| Formula | Symmetry | Method | Remark | Result |
|---|---|---|---|---|
| CuAu-ordered Ga2AsSb | P-4m2 | MACE-MPA-0 (machine-learned potential) | - | unit cell volume (4 atoms) 106.9 Å³ |
| Ga₂In₄P₃Sb₂As | Cm, #8 | vdW-DF-cx | - | unit cell volume 662.3 Å³; number of formula units Z 2; volume per atom 27.59 Å³ |
| MgCdZn2Te2Se2 | C2 | DFT-r2SCAN | - | unit cell volume 449.4 Å³; number of formula units Z 2; volume per atom 28.09 Å³ |
| La2Zn17 | R-3m | DFT-r2SCAN | - | unit cell volume (hexagonal axes) 928.0 Å³; number of atoms in the cell 57 |
| intermetallic Y₃Cd₂Ag | P4/mmm, #123 | r2SCAN+D3(BJ)+SOC | - | unit cell volume (6 atoms) 148.9 Å³ |
| ZnMg₃Ge₂Si₂O₁₂ | P1, #1 | DFT-PBEsol | - | unit cell volume 211.9 Å³; number of formula units Z 1 |
| VCs₂F₂Br₄ | I4/mmm, #139 | DFT-r2SCAN | - | unit cell volume (Z = 2) 596.7 Å³ |
| zinc-blende AlAs | F-43m | WC | - | unit cell volume 182.9 Å³; number of atoms in the cell 8 |
| vanadium gallium silicide V₂GaSi | P6₃/mmc, #194 | PET-OMAD-S (machine-learned potential) | - | unit cell volume (Z = 2) 117.3 Å³ |
| lead palladium platinum oxide PbPdPt₂O₆ | Cmmm, #65 | SCAN+rVV10 | - | unit cell volume 246.0 Å³; number of formula units Z 2 |
| Sn3Si5 | P-43m | DFT (LDA) | - | unit cell volume 193.1 Å³; number of atoms in the cell 8; volume per atom 24.14 Å³ |
| intermetallic TaCo | Pm3̄m, #221 | DFT-PBEsol | not the ground state | unit cell volume 28.09 Å³; number of atoms in the cell 2 |
| strontium silver germanide SrAgGe₃ | Fmm2, #42 | DFT-PBEsol | - | unit cell volume (Z = 4) 427.9 Å³; volume per atom 21.40 Å³ |
| strontium copper sulfide SrCu₂S₂ | I4/mmm, #139 | DFT (LDA) | - | unit cell volume 167.4 Å³; number of atoms in the cell 10; volume per atom 16.74 Å³ |
| Ca2Ni2O5 | C2 | r2SCAN+U | - | unit cell volume (Z = 2) 250.2 Å³ |
| Ta5W | Cmmm | r2SCAN-L | - | unit cell volume 213.9 Å³; number of formula units Z 2; volume per atom 17.83 Å³ |
| ordered Mg₀.₈Zn₀.₂S₀.₂Se₀.₂Te₀.₆ | Cm, #8 | DFT-PBEsol | - | unit cell volume 567.7 Å³; number of atoms in the cell 20; volume per atom 28.38 Å³ |
| magnesium cadmium zinc oxide MgCd₂Zn₃O₆ | R3, #146 | DFT-PBE | - | unit cell volume (hexagonal axes) 496.3 Å³; number of atoms in the cell 36 |
| Cu₃Ba₂O₄Cl₂ | I4/mmm, #139 | BLYP | - | unit cell volume 467.9 Å³; number of formula units Z 2 |
| Fe2PtPdNi4 | Pmmm | DFT-PBE | - | unit cell volume 99.25 Å³; number of formula units Z 1 |
| potassium mercury palladium fluoride KHgPdF₆ | C2, #5 | DFT-r2SCAN | - | unit cell volume 319.5 Å³; number of formula units Z 2 |
| ordered Mg₀.₅Hg₀.₅S | P4̄m2, #115 | WC | - | unit cell volume (4 atoms) 96.00 Å³; volume per atom 24.00 Å³ |
| Ag5BiSeS3 | P4/mbm | r2SCAN+rVV10 | - | unit cell volume (Z = 2) 426.4 Å³ |
| intermetallic Ti₂FeAl | P4/mmm, #123 | DFT-r2SCAN | - | unit cell volume (Z = 1) 59.40 Å³ |
| FeMnLaSrO₆ | Pmma, #51 | r2SCAN+U | - | unit cell volume 463.6 Å³; number of formula units Z 4 |
| tantalum copper germanide TaCuGe | P6₃/mmc, #194 | HISS | - | unit cell volume (6 atoms) 87.22 Å³; volume per atom 14.54 Å³ |
| intermetallic GdRu₄Sn₆ | I4̄2m, #121 | DFT-r2SCAN | - | unit cell volume 463.3 Å³; number of atoms in the cell 22 |
| Pt₇GeSi | P3m1, #156 | MACE-MPA-0 (machine-learned potential) | - | unit cell volume (9 atoms) 142.1 Å³ |
| InGaNAs | P3m1 | DFT-PBEsol | - | unit cell volume (12 atoms) 226.1 Å³ |
| K₂UB₂O₆ | R3̄m, #166 | r2SCAN+U | - | unit cell volume (hexagonal axes, 33 atoms) 469.9 Å³; volume per atom 14.24 Å³ |
| BaThO3 | I4/mcm | DFT-HSE06 | - | unit cell volume 365.4 Å³; number of atoms in the cell 20 |
| rocksalt ZnSe | - | PBE+D3 | - | unit cell volume 150.0 Å³; number of atoms in the cell 8 |